First-principles data

DFT-r2SCAN predicts that V6ReOs (#123) has a convex hull distance ΔE_hull of 5 meV/atom, an atomisation energy per atom of 5.83 eV atom⁻¹, a density of states at the Fermi level of 0.65 per eV per atom, a bare Sommerfeld coefficient of 12.24 mJ/(mol K²), a mass density of 10.61 g/cm³ and a spin-orbit-corrected formation energy per atom of -0.364 eV atom⁻¹.
DFT-r2SCAN gives Au4In3Sn3 (#156) a convex hull distance ΔE_hull of 10 meV/atom, an atomisation energy per atom of 3.27 eV atom⁻¹, a density of states at the Fermi level of 0.33 per eV per atom, a bare Sommerfeld coefficient of 7.7 mJ/(mol K²), a mass density of 10.47 g/cm³ and a spin-orbit-corrected formation energy per atom of -0.212 eV atom⁻¹.